## Ba4P (Fdd2)
r2SCAN+rVV10 results
total magnetic moment per formula unit: 0.92 μB

## IrNi (#129)
r²SCAN results
magnetic moment: 0.00 μB per formula unit

## BiNaS2 (#141)
r2SCAN+rVV10 results
net magnetic moment: 0.00 μB per formula unit

## Fe6InN2Pd (#225)
r²SCAN results
remark: the magnetic order is undecided
total spin moment per formula unit: 15.53 μB

## BeHgMnTe3 (#44)
GAM results
remark: not the ground state
net moment: 5.00 μB/formula unit

## FeGaMnV (#215)
TPSS results
remark: doubtful: the result may owe much to the strain of another method's geometry; another spin order may be lower
total spin moment: 1.11 μB per formula unit

## AlSbSe3 (Cmc21)
HSE06+D3 results
total spin moment per formula unit: 0.00 μB

## Te5TlZr4 (#156)
r2SCAN+rVV10 results
net moment: 0.00 μB/formula unit

## Ti5Si3 (P63/mcm)
r²SCAN results
net moment m per formula unit: 0.00 μB

## B3MoSc (#141)
r²SCAN results
total spin moment: 0.00 μB per formula unit

## Bi4I2Ru (#87)
r2SCAN+rVV10 results
magnetic moment: 0.00 μB/formula unit

## Lu2MgTiO6 (Ibca)
r2SCANh results
net moment m per formula unit: 0.00 μB

## Cu4O5W (#8)
r²SCAN results
net moment: 0.00 μB/formula unit

## Mn2Np (#227)
r2SCAN-L results
total magnetic moment: 3.52 μB/formula unit

## Ti2Sb3Se2S2 (P-1)
r2SCAN+D4 results
magnetic moment per formula unit: 0.00 μB

## YBCO-247 (Ba4Y2Cu7O15)
r²SCAN results
net moment per formula unit: 0.00 μB